Compound, Symmetry, Theory, Result
BiSb7, "Pm, monoclinic", r2SCAN+rVV10, average QTAIM charge of Bi 0.19 e; average QTAIM charge of Sb -0.03 e
Br5ClRb2Ti, "I4mm, tetragonal", r2SCAN+rVV10, average QTAIM charge of Rb 0.87 e; average QTAIM charge of Ti 1.98 e; average QTAIM charge of Br -0.61 e; average QTAIM charge of Cl -0.65 e
Sc3GaO, Pm-3m, DFT (r2SCAN), average QTAIM charge of Sc 1.33 e; average QTAIM charge of Ga -2.38 e; average QTAIM charge of O -1.62 e
kyawthuite (BiSbO4), C2/c, DFT (r2SCAN), average QTAIM charge of Bi 2.06 e; average QTAIM charge of Sb 3.02 e; average QTAIM charge of O -1.27 e
Y10NiZn3, P63/mmc, DFT (r2SCAN), average QTAIM charge of Ni -2.75 e; average QTAIM charge of Zn -1.99 e
Ag2Cu9Y, "R-3m, rhombohedral", DFT (r2SCAN), average QTAIM charge of Y 1.75 e; average QTAIM charge of Cu -0.18 e; average QTAIM charge of Ag -0.07 e
TlWAsO6, Ima2, DFT (r2SCAN), average QTAIM charge of Tl 0.87 e; average QTAIM charge of W 3.15 e; average QTAIM charge of As 2.97 e; average QTAIM charge of O -1.16 e
Ag2Sb3Se2Te3, "I4/mmm, tetragonal", r2SCAN+rVV10, average QTAIM charge of Ag 0.34 e; average QTAIM charge of Sb 0.55 e; average QTAIM charge of Te -0.36 e; average QTAIM charge of Se -0.63 e
BiHfTe, R-3m, r2SCAN+rVV10, average QTAIM charge of Bi -0.62 e; average QTAIM charge of Hf 1.49 e; average QTAIM charge of Te -0.87 e
N2STh2, "P-3m1, trigonal", DFT (r2SCAN), average QTAIM charge of Th 2.43 e; average QTAIM charge of N -1.75 e; average QTAIM charge of S -1.35 e
Ni5Rh6Pt, Cmmm, DFT (r2SCAN), average QTAIM charge of Ni 0.23 e; average QTAIM charge of Rh -0.12 e; average QTAIM charge of Pt -0.42 e
In12La3Zr, "P4/mmm, tetragonal", DFT (r2SCAN), average QTAIM charge of La 1.22 e; average QTAIM charge of Zr 1.13 e; average QTAIM charge of In -0.40 e
C15H15FN2O3, P-1, r2SCAN+rVV10, average QTAIM charge of C 0.39 e; average QTAIM charge of H 0.07 e; average QTAIM charge of O -1.22 e; average QTAIM charge of N -1.30 e; average QTAIM charge of F -0.69 e
SrNi3Ir2, Cmcm, DFT (r2SCAN), average QTAIM charge of Sr 1.41 e; average QTAIM charge of Ni 0.01 e; average QTAIM charge of Ir -0.71 e
Ag3Cl6LiNa2, "C2/m, monoclinic", DFT (r2SCAN), average QTAIM charge of Na 0.88 e; average QTAIM charge of Li 0.92 e; average QTAIM charge of Ag 0.62 e; average QTAIM charge of Cl -0.76 e
La3Mg3Ir2Pt, P-62m, DFT (r2SCAN), average QTAIM charge of La 1.33 e; average QTAIM charge of Mg 1.40 e; average QTAIM charge of Ir -2.45 e; average QTAIM charge of Pt -3.31 e
O25P6Si5, "R-3, rhombohedral", DFT (r2SCAN), average QTAIM charge of Si 3.39 e; average QTAIM charge of P 3.94 e; average QTAIM charge of O -1.62 e
NaCuSnS3, P21/m, DFT (r2SCAN), average QTAIM charge of Na 0.87 e; average QTAIM charge of Cu 0.50 e; average QTAIM charge of Sn 1.64 e; average QTAIM charge of S -1.00 e
Ag12AlZn3, "P4/mmm, tetragonal", DFT (r2SCAN), average QTAIM charge of Ag -0.17 e; average QTAIM charge of Zn 0.32 e; average QTAIM charge of Al 1.02 e
Sc5Se6, "C2/m, monoclinic", DFT (r2SCAN), average QTAIM charge of Sc 1.67 e; average QTAIM charge of Se -1.39 e
PuRb2Te4Zr, "P2/m, monoclinic", r2SCAN+rVV10, average QTAIM charge of Rb 0.77 e; average QTAIM charge of Pu 1.51 e; average QTAIM charge of Zr 1.73 e; average QTAIM charge of Te -1.19 e
TaO2F, Cc, DFT (r2SCAN), average QTAIM charge of Ta 3.12 e; average QTAIM charge of O -1.18 e; average QTAIM charge of F -0.77 e
YbSiO2(OH)2, P21/c, r2SCAN+rVV10, average QTAIM charge of Yb 1.67 e; average QTAIM charge of H 0.67 e; average QTAIM charge of Si 3.30 e; average QTAIM charge of O -1.57 e
calcite-type ScBO3, R-3c, DFT (r2SCAN), average QTAIM charge of Sc 2.19 e; average QTAIM charge of B 2.42 e; average QTAIM charge of O -1.54 e
GeNa4SiZn2, "Amm2, orthorhombic", DFT (r2SCAN), average QTAIM charge of Na 0.80 e; average QTAIM charge of Zn -0.26 e; average QTAIM charge of Ge -1.38 e; average QTAIM charge of Si -1.29 e
Ca5Rh2Sn, "I4/mcm, tetragonal", DFT (r2SCAN), average QTAIM charge of Ca 1.28 e; average QTAIM charge of Rh -1.96 e; average QTAIM charge of Sn -2.48 e
Ca4K2O16Si4U, "P-1, triclinic", DFT (r2SCAN), average QTAIM charge of K 0.88 e; average QTAIM charge of Ca 1.64 e; average QTAIM charge of U 3.06 e; average QTAIM charge of Si 3.31 e; average QTAIM charge of O -1.54 e
CuGe2Zr, "P4/nmm, tetragonal", DFT (r2SCAN), average QTAIM charge of Zr 1.53 e; average QTAIM charge of Cu -0.17 e; average QTAIM charge of Ge -0.68 e
Cl4SbTl, "P2_1/c, monoclinic", r2SCAN+rVV10, average QTAIM charge of Tl 0.79 e; average QTAIM charge of Sb 1.69 e; average QTAIM charge of Cl -0.62 e
AlCoHfRh, "F-43m, cubic", DFT (r2SCAN), average QTAIM charge of Hf 1.61 e; average QTAIM charge of Co -0.89 e; average QTAIM charge of Rh -2.21 e; average QTAIM charge of Al 1.49 e
AsCoRh, "P4/nmm, tetragonal", DFT (r2SCAN), average QTAIM charge of Co 0.16 e; average QTAIM charge of Rh -0.05 e; average QTAIM charge of As -0.10 e
BiSbSe4Tl2, "Imma, orthorhombic", r2SCAN+rVV10, average QTAIM charge of Tl 0.54 e; average QTAIM charge of Bi 1.11 e; average QTAIM charge of Sb 0.99 e; average QTAIM charge of Se -0.80 e